According to r2SCAN+rVV10, TiMnS4 [P2/m, #10] has a mean spacing of the layers of 5.882 Å.